First-principles data

SrV6O11 [P21/m] / r2SCAN+U / field gradient Vzz (Sr) -6.00 ×10²¹ V/m² / field gradient's asymmetry (Sr) 0.10 / quadrupole coupling size (Sr) 44.3 MHz / highest NQR line (Sr) 7.37 MHz
La2FeCoGe2C [Cm] / r2SCAN / field gradient Vzz (Fe) -2.84 ×10²¹ V/m² / field gradient's asymmetry (Fe) 0.50 / field gradient Vzz (Co) 1.88 ×10²¹ V/m² / field gradient's asymmetry (Co) 0.83 / quadrupole coupling size (Co) 19.1 MHz / highest NQR line (Co) 3.79 MHz
Sc8As3NS3 [R-3m] / r2SCAN / field gradient Vzz (As) -1.71 ×10²¹ V/m² / field gradient's asymmetry (As) 0.77 / quadrupole coupling size (As) 12.8 MHz / highest NQR line (As) 7.03 MHz / field gradient Vzz (N) -0.29 ×10²¹ V/m² / field gradient's asymmetry (N) 0.00
Pt4AgBi [F-43m] / r2SCAN / field gradient Vzz (Ag) 0.00 ×10²¹ V/m² / field gradient Vzz (Bi) 0.00 ×10²¹ V/m²
Na5Co2S5 [I4mm] / r2SCAN / field gradient Vzz (Co) 5.01 ×10²¹ V/m² / field gradient's asymmetry (Co) 0.09 / quadrupole coupling size (Co) 50.9 MHz / highest NQR line (Co) 10.9 MHz
Gd2GeAt2 [P-3m1] / r2SCAN+rVV10 / field gradient Vzz (Gd) 0.00 ×10²¹ V/m² / field gradient Vzz (Ge) 0.34 ×10²¹ V/m² / field gradient's asymmetry (Ge) 0.00 / quadrupole coupling size (Ge) 1.61 MHz / highest NQR line (Ge) 0.268 MHz / field gradient Vzz (At) 9.50 ×10²¹ V/m²
MnFeGa [Pnma] / r2SCAN / field gradient Vzz (Ga) 4.77 ×10²¹ V/m² / field gradient's asymmetry (Ga) 0.38 / quadrupole coupling size (Ga) 19.7 MHz / highest NQR line (Ga) 10.1 MHz
Ag4AuZn2 [Pbam] / r2SCAN / field gradient Vzz (Zn) 1.86 ×10²¹ V/m² / field gradient's asymmetry (Zn) 0.50 / quadrupole coupling size (Zn) 5.49 MHz / highest NQR line (Zn) 1.58 MHz
C15H13N3O2S [P-1] / r2SCAN+rVV10 / field gradient Vzz (S) 2.05 ×10²¹ V/m² / field gradient's asymmetry (S) 0.80 / quadrupole coupling size (S) 3.44 MHz / highest NQR line (S) 1.90 MHz
Tl2InPaS5 [Cmc21] / r2SCAN+rVV10 / field gradient Vzz (In) -13.9 ×10²¹ V/m² / field gradient's asymmetry (In) 0.65 / quadrupole coupling size (In) 259 MHz / highest NQR line (In) 41.7 MHz / field gradient Vzz (Pa) -27.2 ×10²¹ V/m² / field gradient's asymmetry (Pa) 0.38
BaCu3Sb2 [C2/m] / r2SCAN / field gradient Vzz (Ba) -2.28 ×10²¹ V/m² / field gradient's asymmetry (Ba) 0.02 / quadrupole coupling size (Ba) 13.0 MHz / highest NQR line (Ba) 6.51 MHz
C5H7CdCl2N3O3 [P-1] / r2SCAN+rVV10 / field gradient Vzz (Cd) -4.78 ×10²¹ V/m² / field gradient's asymmetry (Cd) 0.39
Sc5VN6 [C2/m] / r2SCAN / field gradient Vzz (V) -3.47 ×10²¹ V/m² / field gradient's asymmetry (V) 0.85 / quadrupole coupling size (V) 4.36 MHz / highest NQR line (V) 0.862 MHz
SmPt4In [F-43m] / r2SCAN / field gradient Vzz (Sm) 0.00 ×10²¹ V/m² / field gradient Vzz (In) 0.00 ×10²¹ V/m²
Zr2PdCu3In2 [P-4m2] / r2SCAN / field gradient Vzz (Zr) -2.08 ×10²¹ V/m² / field gradient's asymmetry (Zr) 1 / quadrupole coupling size (Zr) 8.85 MHz / highest NQR line (Zr) 2.34 MHz / field gradient Vzz (Pd) -0.43 ×10²¹ V/m² / field gradient's asymmetry (Pd) 0.00
Sc2Pd5Al [Pbam] / r2SCAN / field gradient Vzz (Sc) -0.45 ×10²¹ V/m² / field gradient's asymmetry (Sc) 0.33 / quadrupole coupling size (Sc) 2.41 MHz / highest NQR line (Sc) 0.511 MHz / field gradient Vzz (Al) -1.52 ×10²¹ V/m² / field gradient's asymmetry (Al) 0.74
RbBi2F8 [C2/m] / r2SCAN / field gradient Vzz (Rb) -0.49 ×10²¹ V/m² / field gradient's asymmetry (Rb) 0.12 / quadrupole coupling size (Rb) 1.58 MHz / highest NQR line (Rb) 0.791 MHz / field gradient Vzz (Bi) 8.25 ×10²¹ V/m² / field gradient's asymmetry (Bi) 0.50
Gd2RhGa4Ge2 [I4/mmm] / r2SCAN / field gradient Vzz (Ga) 12.4 ×10²¹ V/m² / field gradient's asymmetry (Ga) 0.76 / quadrupole coupling size (Ga) 51.3 MHz / highest NQR line (Ga) 28.0 MHz / field gradient Vzz (Ge) 2.06 ×10²¹ V/m² / field gradient's asymmetry (Ge) 0.14
V4InGaN2 [P-6m2] / r2SCAN / field gradient Vzz (In) -22.0 ×10²¹ V/m² / field gradient's asymmetry (In) 0.00 / quadrupole coupling size (In) 410 MHz / highest NQR line (In) 68.4 MHz / field gradient Vzz (Ga) -14.6 ×10²¹ V/m² / field gradient's asymmetry (Ga) 0.00
Ti5Al [Cmmm] / r2SCAN / field gradient Vzz (Al) 0.74 ×10²¹ V/m² / field gradient's asymmetry (Al) 0.06 / quadrupole coupling size (Al) 2.61 MHz / highest NQR line (Al) 0.782 MHz
CaNb2F11 [Ibam] / r2SCAN / field gradient Vzz (Ca) 1.44 ×10²¹ V/m² / field gradient's asymmetry (Ca) 0.68 / quadrupole coupling size (Ca) 1.42 MHz / highest NQR line (Ca) 0.290 MHz / field gradient Vzz (Nb) -6.79 ×10²¹ V/m² / field gradient's asymmetry (Nb) 0.94
CaNiO3 [P63mc] / r2SCAN+U / field gradient Vzz (Ca) 1.31 ×10²¹ V/m² / field gradient's asymmetry (Ca) 0.00 / quadrupole coupling size (Ca) 1.29 MHz / highest NQR line (Ca) 0.276 MHz / field gradient Vzz (Ni) 1.88 ×10²¹ V/m² / field gradient's asymmetry (Ni) 0.00
Rb2CaSn2Se4 [C2/m] / r2SCAN+rVV10 / field gradient Vzz (Rb) -3.63 ×10²¹ V/m² / field gradient's asymmetry (Rb) 0.50 / quadrupole coupling size (Rb) 11.7 MHz / highest NQR line (Rb) 6.09 MHz / field gradient Vzz (Ca) 0.56 ×10²¹ V/m² / field gradient's asymmetry (Ca) 0.95
Mg2Rh2Ga [P4/mbm] / r2SCAN / field gradient Vzz (Mg) 2.09 ×10²¹ V/m² / field gradient's asymmetry (Mg) 0.76 / quadrupole coupling size (Mg) 10.1 MHz / highest NQR line (Mg) 2.76 MHz / field gradient Vzz (Rh) 3.44 ×10²¹ V/m² / field gradient's asymmetry (Rh) 0.46
Ag2HgGeTeS3 [Cm] / r2SCAN+rVV10 / field gradient Vzz (Ag) 6.98 ×10²¹ V/m² / field gradient's asymmetry (Ag) 0.84 / field gradient's asymmetry (Ge) 0.63
SrIr2Zn2 [I4/mmm] / r2SCAN / field gradient Vzz (Sr) 3.82 ×10²¹ V/m² / field gradient's asymmetry (Sr) 0.00 / quadrupole coupling size (Sr) 28.1 MHz / highest NQR line (Sr) 4.69 MHz / field gradient Vzz (Zn) 1.33 ×10²¹ V/m² / field gradient's asymmetry (Zn) 0.00
AgPS3 [C2/m] / r2SCAN / field gradient Vzz (Ag) 8.49 ×10²¹ V/m² / field gradient's asymmetry (Ag) 0.03 / field gradient Vzz (P) -3.68 ×10²¹ V/m² / field gradient's asymmetry (P) 0.58
Sc2MgIn2 [P4/mbm] / r2SCAN / field gradient Vzz (Sc) 2.31 ×10²¹ V/m² / field gradient's asymmetry (Sc) 0.83 / quadrupole coupling size (Sc) 12.3 MHz / highest NQR line (Sc) 2.44 MHz / field gradient Vzz (Mg) 0.80 ×10²¹ V/m² / field gradient's asymmetry (Mg) 0.00
Mg7Ag [Fm-3m] / r2SCAN / field gradient Vzz (Ag) 0.00 ×10²¹ V/m²
Pb3Zn3PoO6(PO4)2 [P321] / r2SCAN / field gradient Vzz (Pb) -28.6 ×10²¹ V/m² / field gradient's asymmetry (Pb) 0.61 / field gradient Vzz (Zn) -5.17 ×10²¹ V/m² / field gradient's asymmetry (Zn) 0.45 / quadrupole coupling size (Zn) 15.3 MHz / highest NQR line (Zn) 4.42 MHz
RbLi2AsSe4 [I-42m] / r2SCAN+rVV10 / field gradient Vzz (Se) 51.9 ×10²¹ V/m² / field gradient's asymmetry (Se) 0.17
RhIrGe2 [P21/m] / r2SCAN / field gradient Vzz (Rh) 7.28 ×10²¹ V/m² / field gradient's asymmetry (Rh) 0.59